formula; space group; theory; remark; result
NbMoN2; R-3m; PET-OMat-S (machine-learned potential); -; cell volume (hexagonal axes, Z = 3) 126.8 Å³
Sr2FeO3Cl; P4/nmm; rev-vdW-DF2; -; "cell volume 218.4 Å³; number of formula units Z 2"
C15 ScAl2; Fd-3m; DFT-LDA; -; "cell volume 408.5 Å³; number of formula units Z 8"
Pd7Al; I4/mmm; DFT (PBEsol); -; "cell volume 229.9 Å³; number of atoms in the cell 16; volume per atom 14.37 Å³"
MgRuN2; R3m; DFT (PBE); -; cell volume (hexagonal axes, 12 atoms) 149.6 Å³
GaTiV3Se8; R3m; r2SCAN meta-GGA; -; cell volume (hexagonal axes, 39 atoms) 835.0 Å³
TiIrGeSi; Cmmm; HSE06 hybrid DFT; doubtful: it relaxed to a cell whose proportions differ from the given one's by over 8%; cell volume (Z = 4) 229.1 Å³
Ag3AuO2; R-3m; MS1; -; "cell volume (hexagonal axes, Z = 3) 322.6 Å³; volume per atom 17.92 Å³"
PbGeSi4; P3m1; HSE06 hybrid DFT; -; "cell volume 279.8 Å³; number of atoms in the cell 12"
B2 MoW; -; EAM (force field); -; "cell volume 31.80 Å³; number of atoms in the cell 2"
Cs3PbHg2Cl9; P-3m1; r²SCAN+rVV10; -; cell volume (Z = 1) 468.4 Å³
AuCd2Ga; R3m; AM05; -; cell volume (hexagonal axes, Z = 3) 255.1 Å³
LiCa15In31GeO64; R3m; r2SCAN meta-GGA; -; "cell volume (hexagonal axes) 4758 Å³; number of atoms in the cell 336"
TiWCAs; P-6m2; DFT (PBEsol); -; "cell volume 103.3 Å³; number of formula units Z 2; volume per atom 12.91 Å³"
GdSc3In2N6; P3m1; DFT (PBEsol); -; "cell volume 146.7 Å³; number of atoms in the cell 12"
W2Ni; I4/mcm; DFT (PBEsol); -; "cell volume (12 atoms) 166.5 Å³; volume per atom 13.87 Å³"
Na3LiMo6Se8; R-3; r2SCAN meta-GGA; -; cell volume (hexagonal axes, 54 atoms) 1121 Å³
BaAg2O2; I41/amd; PW91; -; "cell volume 387.5 Å³; number of atoms in the cell 20"
potassium hexafluorobismuthate; P-31c; r2SCAN meta-GGA; -; "cell volume (Z = 2) 305.3 Å³; volume per atom 19.08 Å³"
MgZnIn4O8; F-43m; DFT (PBE); -; cell volume (56 atoms) 742.0 Å³
YbMnCoGe2; I-4m2; r2SCAN meta-GGA; -; cell volume (Z = 2) 167.3 Å³
LiMgH3; R-3; r2SCAN meta-GGA; -; cell volume (hexagonal axes, 30 atoms) 284.3 Å³
Al2PAs; R3m; GFN1-xTB (tight binding); -; "cell volume (hexagonal axes) 257.4 Å³; number of atoms in the cell 12"
KInO2; R-3m; r2SCAN meta-GGA; -; "cell volume (hexagonal axes) 173.8 Å³; number of formula units Z 3; volume per atom 14.48 Å³"
BaNi2Ge2; C2/m; r²SCAN+rVV10; -; "cell volume 201.6 Å³; number of atoms in the cell 10"
CsVS3; P-1; PET-OMat-S (machine-learned potential); -; cell volume (10 atoms) 293.1 Å³
LuPO4; I41/a; DFT (PBEsol); -; "cell volume 248.5 Å³; number of atoms in the cell 24"
Ag2MnSnS4; I-4; HSE06 hybrid DFT; -; "cell volume 384.2 Å³; number of formula units Z 2; volume per atom 24.01 Å³"
CrAl; Fd-3m; r2SCAN meta-GGA; -; cell volume (Z = 8) 220.2 Å³
GaThSbO6; P312; r2SCAN meta-GGA; -; "cell volume 116.6 Å³; number of formula units Z 1"
Sn3Cl2Br4; P-3m1; r²SCAN+rVV10; -; "cell volume 290.1 Å³; number of formula units Z 1"
KNpVBr6; P-31c; r²SCAN+U; -; "cell volume (Z = 2) 641.2 Å³; volume per atom 35.62 Å³"